First-principles data

Crystal & Symmetry & Case & Method & Median phonon MFP for thermal transport [nm] & Median speed of heat-carrying phonons [km s⁻¹] & Median relaxation time τ of the heat carriers [ps] \\
\hline
Be2GeSiN4 & I-4 & at 600 K & r2SCAN & 67 & 5.2 & 11 \\
MoEuO₄F & No. 14 & at 600 kelvin & r2SCAN & 9.6 & 2.4 & 3.4 \\
La2CoTiO6 & P21/c & at 300 K & r²SCAN+U & 44 & 3.0 & 14 \\
Y3Ge5 & Fdd2 & at 300 K & r2SCAN & 12 & 2.4 & 4.7 \\
La₄N₂S₃ & No. 15 & at 600 kelvin & r2SCAN & 12 & 2.6 & 3.9 \\
Ca2PtGaO6 & P21/c & at 300 K & r2SCAN & 38 & 3.3 & 10 \\
PdTl₂Cl₄ & No. 123 & at 300 kelvin & r²SCAN+rVV10 & 8.7 & 1.2 & 6.6 \\
TaRhGe & F-43m & at 600 K & r2SCAN & 35 & 2.6 & 9.8 \\
AlGaAg₂Te₄ & No. 82 & at 300 kelvin & r²SCAN+rVV10 & 54 & 1.6 & 32 \\
GdMoN3 & C2/c & at 600 K & r2SCAN & 12 & 2.5 & 4.6 \\
HfDy₂S₅ & No. 62 & at 600 kelvin & r2SCAN & 20 & 2.4 & 7.9 \\
Cd4Te2SeS & I-42m & at 300 K & r²SCAN+rVV10 & 98 & 1.7 & 59 \\
Pt₂CuS₄ & No. 10 & at 600 kelvin & r2SCAN & 58 & 2.4 & 22 \\
InSi₂₃ & No. 223 & at 300 kelvin & r2SCAN & 89 & 3.4 & 27 \\
Li2ZrTeO6 & R3 & at 600 K & r2SCAN & 13 & 4.1 & 2.6 \\
Sr5CaO6 & C2/m & at 300 K & r2SCAN & 59 & 3.3 & 16 \\